First-principles data

DFT-r2SCAN gives MgNi₂Sn [P6₃/mmc, No. 194] a K0 of 123 GPa.
DFT-r2SCAN gives ZrTiC [C2/m] a K0 of 128 GPa.
r2SCAN+rVV10 gives C₃₄H₂₀F₄O₂ [P1̄, No. 2] a K0 of 14 GPa.
r2SCAN+rVV10 gives C13H9CoNO5 [C2/c] a K0 of 30 GPa.